DFT results

formula & symmetry & system & theory & maximum first-shell bond length around chlorine [angstrom] & volume change [%] \\
\hline
Si$_2$H$_2$Cl$_4$ & No. 14 & at 2 GPa & r2SCAN+rVV10 & 2.046 & -13.56 \\